First-principles data

crystal  symmetry  theory  result
RuNi  R-3m  SevenNet-0 (machine-learned potential)  unit cell volume (hexagonal axes) 75.44 Å³; number of formula units Z 3
SnInLa4Ge4  P4/m  DFT-PBE  unit cell volume (Z = 1) 267.1 Å³
CoNb4  Fmmm  PET-OMat-S (machine-learned potential)  unit cell volume (20 atoms) 334.8 Å³
eta-carbide Fe6W6C  -  DFT-r2SCAN  unit cell volume 1337 Å³; number of formula units Z 8